Calculated properties

| compound | space group | functional | volume of the conventional unit cell [Å³] | number of formula units Z |
|---|---|---|---|---|
| HfTaN2 | P-6m2 | PET-OMat-S (machine-learned potential) | 44.55 | 1 |